DFT results

Within r2SCAN, Zn2Ho (Imma) is found to have an absorption cross section per particle volume (C_abs/V) for a small sphere immersed in water, 400 to 700 nm of 25 μm²/μm³ and an absorption cross section per particle volume (C_abs/V) for a small sphere immersed in water, 700 to 1350 nm of 5.6 μm²/μm³.